Calculated properties

hybrid DFT (HSE06) run on monoclinic HfO2 in P21/c, Sr on Hf's site next to W on Hf's site finished: E_b (isolated defects minus complex) for Sr_Hf^{-2} + W_Hf^{+2} ⇌ (Sr_Hf-W_Hf)^{0} = 1.27 eV, E_b (isolated defects minus complex) for Sr_Hf^{-2} + W_Hf^{+1} ⇌ (Sr_Hf-W_Hf)^{-1} = 0.72 eV, E_b (isolated defects minus complex) for Sr_Hf^{-2} + W_Hf^{0} ⇌ (Sr_Hf-W_Hf)^{-2} = 0.19 eV, E_b (isolated defects minus complex) for Sr_Hf^{-2} + W_Hf^{-1} ⇌ (Sr_Hf-W_Hf)^{-3} = -0.45 eV
hybrid DFT (HSE06) run on monoclinic ZrO2 in P21/c, Mg on Zr's site next to N on O's site finished: E_b (isolated defects minus complex) for E_F = E_v + E_g/2 = -0.61 eV, E_b (isolated defects minus complex) for n-type limit, E_F = E_c = -0.61 eV, E_b (isolated defects minus complex) for neutral pair from neutral constituents = 2.72 eV
hybrid DFT (HSE06) run on 2H-MoS2 in P63/mmc, N on S's site next to a vacancy of Mo (remark: the host may rearrange around N_S–v_Mo(-2); N_S–v_Mo can rearrange into a lower defect) finished: E_b (isolated defects minus complex) for N_S^{-1} + V_Mo^{-1} ⇌ (N_S-V_Mo)^{-2} = 0.08 eV
hybrid DFT (HSE06) run on θ-Al2O3 in C2/m, F on O's site next to N on O's site finished: E_b (isolated defects minus complex) for F_O^{+1} + N_O^{+1} ⇌ (F_O-N_O)^{+2} = -0.48 eV, E_b (isolated defects minus complex) for F_O^{+1} + N_O^{0} ⇌ (F_O-N_O)^{+1} = 0.06 eV, E_b (isolated defects minus complex) for F_O^{+1} + N_O^{-1} ⇌ (F_O-N_O)^{0} = 0.88 eV, E_b (isolated defects minus complex) for F_O^{-1} + N_O^{-1} ⇌ (F_O-N_O)^{-2} = 0.11 eV
hybrid DFT (HSE06) run on zincblende SiGe in F-43m, (P_Si–V_Ge) defect complex, an ordered alloy (remark: P_Si–v_Ge(0) can rearrange into a lower defect; P_Si(+1) can rearrange into a lower defect; v_Ge(-1) can rearrange into a lower defect) finished: E_b (isolated defects minus complex) for P_Si^{+1} + V_Ge^{-1} ⇌ (P_Si-V_Ge)^{0} = 1.15 eV
hybrid DFT (HSE06) run on zincblende gallium phosphide, (O_P–Si_Ga) defect complex finished: E_b (isolated defects minus complex) for O_P^{+1} + Si_Ga^{+1} ⇌ (O_P-Si_Ga)^{+2} = -0.03 eV, E_b (isolated defects minus complex) for O_P^{-1} + Si_Ga^{+1} ⇌ (O_P-Si_Ga)^{0} = 1.00 eV
hybrid DFT (HSE06) run on bixbyite indium(III) oxide, (W_In–Zn_In) defect complex finished: E_b (isolated defects minus complex) for E_F = E_v + E_g/2 = 1.46 eV, E_b (isolated defects minus complex) for n-type limit, E_F = E_c = 1.46 eV, E_b (isolated defects minus complex) for neutral pair from neutral constituents = 3.25 eV
DFT (r2SCAN) run on 2H-aluminum nitride, (Ge_Al–Ge_Al) defect complex finished: E_b (isolated defects minus complex) for Ge_Al^{+1} + Ge_Al^{+1} ⇌ (Ge_Al-Ge_Al)^{+2} = -0.57 eV, E_b (isolated defects minus complex) for Ge_Al^{-1} + Ge_Al^{+1} ⇌ (Ge_Al-Ge_Al)^{0} = 0.70 eV
hybrid DFT (HSE06) run on wurtzite gallium nitride in P6_3mc, (Sc_Ga–Li_i) defect complex finished: E_b (isolated defects minus complex) for p-type limit, E_F = E_v = 0.10 eV, E_b (isolated defects minus complex) for E_F = E_v + E_g/2 = 0.10 eV, E_b (isolated defects minus complex) for n-type limit, E_F = E_c = 0.10 eV, E_b (isolated defects minus complex) for neutral pair from neutral constituents = 0.10 eV
hybrid DFT (HSE06) run on sphalerite-type cadmium telluride, (Ga_Cd–H_i) defect complex finished: E_b (isolated defects minus complex) for Ga_Cd^{+1} + H_i^{+1} ⇌ (Ga_Cd-H_i)^{+2} = -0.33 eV, E_b (isolated defects minus complex) for Ga_Cd^{+1} + H_i^{-1} ⇌ (Ga_Cd-H_i)^{0} = 1.12 eV
hybrid DFT (HSE06) run on 4H-silicon carbide in P6_3mc, (P_C–P_C) defect complex finished: E_b (isolated defects minus complex) for P_C^{+1} + P_C^{+1} ⇌ (P_C-P_C)^{+2} = -0.47 eV
hybrid DFT (HSE06) run on wurtzite ZnO in P63mc, Li on Zn's site next to Si on Zn's site (remark: Li_Zn probably holds its hole too weakly here) finished: E_b (isolated defects minus complex) for Li_Zn^{-1} + Si_Zn^{+2} ⇌ (Li_Zn-Si_Zn)^{+1} = 1.10 eV
hybrid DFT (HSE06) run on zinc-blende InP in F-43m, Zn on In's site next to a vacancy of P finished: E_b (isolated defects minus complex) for Zn_In^{-1} + V_P^{+3} ⇌ (Zn_In-V_P)^{+2} = 1.26 eV, E_b (isolated defects minus complex) for Zn_In^{-1} + V_P^{+1} ⇌ (Zn_In-V_P)^{0} = 0.75 eV
hybrid DFT (HSE06) run on IGZO in P2/m, (N_O–Zn_Ga) defect complex, an ordered alloy (remark: the host may rearrange around N_O–Zn_Ga(+4); N_O–Zn_Ga(+4) may not be converged; N_O(+4) may not be converged) finished: E_b (isolated defects minus complex) for N_O^{+4} + Zn_Ga^{0} ⇌ (N_O-Zn_Ga)^{+4} = 1.70 eV
PBE0 run on bixbyite scandia, (Al_Sc–V_O) defect complex finished: E_b (isolated defects minus complex) for Al_Sc^{0} + V_O^{+2} ⇌ (Al_Sc-V_O)^{+2} = 0.61 eV, E_b (isolated defects minus complex) for Al_Sc^{0} + V_O^{+1} ⇌ (Al_Sc-V_O)^{+1} = 0.25 eV, E_b (isolated defects minus complex) for Al_Sc^{0} + V_O^{0} ⇌ (Al_Sc-V_O)^{0} = 0.07 eV, E_b (isolated defects minus complex) for Al_Sc^{0} + V_O^{-1} ⇌ (Al_Sc-V_O)^{-1} = 0.06 eV
PBE0 run on HZO in Pc, (Al_Hf–Mg_Hf) defect complex, an ordered alloy (remark: the host may rearrange around Al_Hf–Mg_Hf(0); the host may rearrange around Mg_Hf(0)) finished: E_b (isolated defects minus complex) for Al_Hf^{0} + Mg_Hf^{0} ⇌ (Al_Hf-Mg_Hf)^{0} = 1.50 eV
PBE0 run on alpha-quartz germania in P3_121, (Si_Ge–V_Ge) defect complex (remark: Si_Ge–v_Ge(0) has rearranged away from the named sites; the host may rearrange around Si_Ge–v_Ge(0); Si_Ge–v_Ge can rearrange into a lower defect; v_Ge can rearrange into a lower defect) finished: E_b (isolated defects minus complex) for Si_Ge^{0} + V_Ge^{0} ⇌ (Si_Ge-V_Ge)^{0} = 0.32 eV
DFT (r2SCAN) run on c-silicon, (As_Si–In_Si) defect complex finished: E_b (isolated defects minus complex) for As_Si^{+1} + In_Si^{-1} ⇌ (As_Si-In_Si)^{0} = 0.80 eV
hybrid DFT (HSE06) run on quartz (silica) in P3_221, (Mg_Si–F_i) defect complex (remark: Mg_Si–F_i(-1) can rearrange into a lower defect; Mg_Si–F_i can rearrange into a lower defect; the host may rearrange around Mg_Si(0); F_i can rearrange into a lower defect) finished: E_b (isolated defects minus complex) for Mg_Si^{0} + F_i^{-1} ⇌ (Mg_Si-F_i)^{-1} = 1.58 eV
hybrid DFT (HSE06) run on gallium antimonide-I, (Si_Sb–Zn_Ga) defect complex finished: E_b (isolated defects minus complex) for p-type limit, E_F = E_v = -0.44 eV, E_b (isolated defects minus complex) for E_F = E_v + E_g/2 = -0.44 eV, E_b (isolated defects minus complex) for n-type limit, E_F = E_c = -0.44 eV, E_b (isolated defects minus complex) for neutral pair from neutral constituents = -0.44 eV
PBE0 run on periclase (magnesium oxide), (B_Mg–F_O) defect complex (remark: B_Mg–F_O can rearrange into a lower defect) finished: E_b (isolated defects minus complex) for B_Mg^{+1} + F_O^{+1} ⇌ (B_Mg-F_O)^{+2} = 0.36 eV, E_b (isolated defects minus complex) for B_Mg^{0} + F_O^{+1} ⇌ (B_Mg-F_O)^{+1} = 0.85 eV, E_b (isolated defects minus complex) for B_Mg^{-1} + F_O^{+1} ⇌ (B_Mg-F_O)^{0} = 1.53 eV
DFT (r2SCAN) run on rutile tin dioxide in P4_2/mnm, (Al_Sn–Nb_Sn) defect complex finished: E_b (isolated defects minus complex) for Al_Sn^{-1} + Nb_Sn^{+1} ⇌ (Al_Sn-Nb_Sn)^{0} = 0.51 eV
PBE0 run on rhombohedral perovskite LAO, (N_O–V_O) defect complex (remark: N_O–v_O(+5) may not be converged) finished: E_b (isolated defects minus complex) for N_O^{+3} + V_O^{+2} ⇌ (N_O-V_O)^{+5} = -0.48 eV